Formula; Space group; Theory; Magnetic moment per formula unit [μB]
PdInSb; P4/nmm, No. 129; r2SCAN; 0.00